{"compound": "perovskite LaTiO₃", "space_group": "Pnma", "method": "PET-OMat-S (machine-learned potential)", "volume of the unit cell [Å³]": 251.9, "number of atoms in the cell": 20, "volume per atom [Å³]": 12.60}
{"compound": "Na₂LiN₉ (sodium lithium nitride)", "space_group": "C2/m", "method": "DFT (PBEsol)", "volume of the unit cell [Å³]": 314.3, "number of formula units Z": 2}